BaPt2Al2 (P4/nmm) was studied in DFT (r2SCAN), where its net magnetisation per formula unit equals 0.00 Bohr magnetons.